KTaO<sub>3</sub> (potassium tantalate) (space group No. 221); PBEsol, harmonic; ratio of upper to lower edge frequency of the lowest phonon band gap (PBEsol, 1 if no gap) 1.05; PBEsol zero-point energy 58.1 meV per atom; harmonic lattice entropy at 298 K from PBEsol phonons 111.0 J/(mol K); wavenumber of the octahedral tilting phonon from DFT-PBEsol (imaginary modes listed as negative) 146 cm⁻¹
CeNiTl (space group P-62m), element: Ni; PBEsol, harmonic; ratio of upper to lower edge frequency of the lowest phonon band gap (PBEsol, 1 if no gap) 1.26; PBEsol zero-point energy 19.8 meV per atom; harmonic lattice entropy at 298 K from PBEsol phonons 131.7 J/(mol K); phonon band centre of the Ni sublattice (DFT-PBEsol) 126 cm⁻¹; Ni-sublattice mean force constant with the PBEsol functional 59 N/m; DFT-PBEsol per-axis ⟨u²⟩^(1/2) of Ni at T = 0 K 0.0508 Å
La4O (space group Pm-3m); PBEsol, harmonic; ratio of upper to lower edge frequency of the lowest phonon band gap (PBEsol, 1 if no gap) 1.72; PBEsol zero-point energy 23.0 meV per atom; harmonic lattice entropy at 298 K from PBEsol phonons 219.5 J/(mol K)
CoSc<sub>2</sub> (space group No. 140); PBEsol, harmonic; ratio of upper to lower edge frequency of the lowest phonon band gap (PBEsol, 1 if no gap) 1; PBEsol zero-point energy 29.2 meV per atom; harmonic lattice entropy at 298 K from PBEsol phonons 103.5 J/(mol K)